DFT results

AM05 predicts that GeSnO4 in #65 has a unit cell volume of 130.2 Å³ and a number of formula units Z of 2.
HSE06+D3(BJ) predicts that Y4Sb2S3 in P-3m1 has a unit cell volume (Z = 1) of 233.6 Å³.